Calculated properties

Within r2SCAN+rVV10, Ba₄IrCuZn₂ (P6̄m2, #187) is found to have an electrons per atom (filled shells, Ba 5p) of 6.0, a band centre from the Fermi level (filled shells, Ba 5p) of -14.23 eV, an electrons per atom (filled shells, Ir 5d) of 8.8, a band centre from the Fermi level (filled shells, Ir 5d) of -2.04 eV, an electrons per atom (filled shells, Cu 3d) of 9.9 and a band centre from the Fermi level (filled shells, Cu 3d) of -3.09 eV. K4Cu3F10 (I4/mmm) was studied in r2SCAN+U, where its electrons per atom (filled shells, K 3p) equals 6.0, its band centre from the valence band top (filled shells, K 3p) equals -11.69 eV, its electrons per atom (filled shells, Cu 3d) equals 9.1, its band centre from the valence band top (filled shells, Cu 3d) equals -3.78 eV, its electrons per atom (filled shells, F 2p) equals 5.8 and its band centre from the valence band top (filled shells, F 2p) equals -3.48 eV. Within r2SCAN meta-GGA, Sc6TiRh5 (Cmmm) is found to have an electrons per atom (filled shells, Sc 3d) of 1.8, a band centre from the Fermi level (filled shells, Sc 3d) of -2.16 eV, an electrons per atom (filled shells, Ti 3d) of 3.0, a band centre from the Fermi level (filled shells, Ti 3d) of -0.96 eV, an electrons per atom (filled shells, Rh 4d) of 8.4 and a band centre from the Fermi level (filled shells, Rh 4d) of -2.70 eV. InSb(P₂O₇)₂ (Pna2₁, #33) was studied in r2SCAN meta-GGA, where its electrons per atom (filled shells, Sb 5p) equals 1.1, its band centre from the valence band top (filled shells, Sb 5p) equals -6.94 eV, its electrons per atom (filled shells, P 3p) equals 1.1, its band centre from the valence band top (filled shells, P 3p) equals -5.44 eV, its electrons per atom (filled shells, O 2p) equals 5.0 and its band centre from the valence band top (filled shells, O 2p) equals -2.87 eV. NaBaCe₂(CO₃)₄F (P6₃/mmc, #194) was studied in r2SCAN+U, where its electrons per atom (filled shells, Ba 5p) equals 6.0, its band centre from the valence band top (filled shells, Ba 5p) equals -12.74 eV, its electrons per atom (filled shells, Ce 5d) equals 1.1, its band centre from the valence band top (filled shells, Ce 5d) equals -5.75 eV, its electrons per atom (filled shells, Ce 4f) equals 1.2 and its band centre from the valence band top (filled shells, Ce 4f) equals -0.25 eV. Within r2SCAN meta-GGA, Eu₂OCl₃ (C2/m, #12) is found to have an electrons per atom (filled shells, Cl 3p) of 5.4 and a band centre from the Fermi level (filled shells, Cl 3p) of -3.70 eV. C6H3N5O6 (Pca21) was studied in r2SCAN+rVV10, where its electrons per atom (filled shells, C 2p) equals 2.5, its band centre from the valence band top (filled shells, C 2p) equals -5.46 eV, its electrons per atom (filled shells, H 1s) equals 0.7, its band centre from the valence band top (filled shells, H 1s) equals -6.94 eV, its electrons per atom (filled shells, O 2p) equals 4.4 and its band centre from the valence band top (filled shells, O 2p) equals -3.55 eV. Within r2SCAN meta-GGA, SrZnGa₂Ge (Imm2, #44) is found to have an electrons per atom (filled shells, Zn 3d) of 10, a band centre from the Fermi level (filled shells, Zn 3d) of -7.73 eV, an electrons per atom (filled shells, Ga 4s) of 1.2, a band centre from the Fermi level (filled shells, Ga 4s) of -6.96 eV, an electrons per atom (filled shells, Ga 4p) of 2.6 and a band centre from the Fermi level (filled shells, Ga 4p) of -3.60 eV.